Calculated properties

MoSc2B6 in #191 was studied in DFT-r2SCAN, where its conventional cell volume (Z = 1) equals 84.37 Å³.

Within DFT-HSE06, MgPb2Se2Te in #71 is found to have a conventional cell volume of 336.9 Å³ and a number of atoms in the cell of 12.

Within vdW-DF3-opt2, Cu2BaSi in #59 is found to have a conventional cell volume (8 atoms) of 166.0 Å³.

Within DFT-PBEsol, L12 Pt3Co is found to have a conventional cell volume (Z = 1) of 56.11 Å³.

Within optB88-vdW, WZrSe4 in #10 is found to have a conventional cell volume of 140.2 Å³, a number of formula units Z of 1 and a volume per atom of 23.37 Å³.

Ta2Mo5Co in Pmmm was studied in DFT-PBEsol, where its conventional cell volume (Z = 1) equals 122.1 Å³.

Within DFT-HSE06, SrCa3Zn2N2As2 in Pm is found to have a conventional cell volume (10 atoms) of 206.1 Å³ and a volume per atom of 20.61 Å³.

Be3HgS2Se2 in #156 was studied in WC, where its conventional cell volume (Z = 1) equals 145.1 Å³.

Within DFT-r2SCAN, MoV7Ca12O32 in #1 is found to have a conventional cell volume (52 atoms) of 663.5 Å³.

Within HSEsol, SnCs3Te3 in #15 is found to have a conventional cell volume of 2560 Å³, a number of formula units Z of 8 and a volume per atom of 45.72 Å³.

Within PET-OMAD-S (machine-learned potential), Al3PAs2 in P3m1 is found to have a conventional cell volume (6 atoms) of 132.3 Å³.

Within DFT-PBEsol, B2 rubidium chloride is found to have a conventional cell volume (Z = 1) of 58.74 Å³.

Within optB88-vdW, Sn3Si2 in I41/amd is found to have a conventional cell volume of 594.6 Å³ and a number of formula units Z of 4.

SrCaZr2O6 in Cmmm was studied in MACE-MPA-0 (machine-learned potential), where its conventional cell volume equals 281.2 Å³ and its number of formula units Z equals 2.

Pt2Co3Fe3 in #25 was studied in MACE-MPA-0 (machine-learned potential), where its conventional cell volume (8 atoms) equals 103.7 Å³.

Within DFT-r2SCAN, Mg4La3Si4 in #71 is found to have a conventional cell volume (22 atoms) of 517.2 Å³ and a volume per atom of 23.51 Å³.

cubic perovskite lead(II) titanate was studied in rev-vdW-DF2, where its conventional cell volume (Z = 1) equals 61.42 Å³.

InPdCoZr in #216 was studied in DFT-r2SCAN, where its conventional cell volume (Z = 4) equals 271.0 Å³.

ZnCdSe2 in #156 was studied in MACE-MPA-0 (machine-learned potential), where its conventional cell volume equals 107.5 Å³, its number of formula units Z equals 1 and its volume per atom equals 26.87 Å³.

Within DFT-r2SCAN, Zr2WB2 in P4/mbm is found to have a conventional cell volume (Z = 2) of 137.8 Å³.

Within DFT-PBEsol, NaRuPb2O6 in P21/c (remark: doubtful) is found to have a conventional cell volume of 260.7 Å³ and a number of formula units Z of 2.

Within DFT-r2SCAN, BaMgCo2O6 in P-1 is found to have a conventional cell volume of 262.8 Å³ and a number of atoms in the cell of 20.

CdMg2S3 in #9 was studied in r²SCAN+D3(BJ), where its conventional cell volume equals 555.8 Å³ and its number of atoms in the cell equals 24.

Within DFT-PBEsol, NiPd in #12 is found to have a conventional cell volume of 100.7 Å³, a number of formula units Z of 4 and a volume per atom of 12.58 Å³.

ordered WTe0.75Se1.25 in #8 was studied in r²SCAN+D3(BJ), where its conventional cell volume equals 539.7 Å³ and its number of atoms in the cell equals 24.

Within DFT-r2SCAN, LiYZnBi2 in P63/mmc is found to have a conventional cell volume of 535.0 Å³ and a number of formula units Z of 4.

Within WC, Nb2Ta in #227 is found to have a conventional cell volume of 437.1 Å³ and a number of formula units Z of 8.

FeNi in #25 was studied in PET-OMat-S (machine-learned potential), where its conventional cell volume equals 67.47 Å³, its number of atoms in the cell equals 6 and its volume per atom equals 11.24 Å³.

Within GFN1-xTB (tight binding), Nb2S5 in #139 is found to have a conventional cell volume (14 atoms) of 455.6 Å³ and a volume per atom of 32.54 Å³.

AlGa3P3N in #25 was studied in OFR2, where its conventional cell volume equals 138.6 Å³ and its number of formula units Z equals 1.

Rh3Sb in #221 was studied in DFT-r2SCAN, where its conventional cell volume (Z = 1) equals 60.52 Å³.

MgCdS2 in Pna21 was studied in DFT-PBEsol, where its conventional cell volume equals 377.9 Å³ and its number of formula units Z equals 4.